{"formula": "WNbS2Se2", "sg": "P-6m2", "xc": "HSE06+D3(BJ)", "unit cell volume [Å³]": 110.9, "number of atoms in the cell": 6, "volume per atom [Å³]": 18.48}
{"formula": "zinc-blende ZnPo", "xc": "HSE06", "volume of the conventional unit cell [Å³]": 256.4, "number of formula units Z": 4}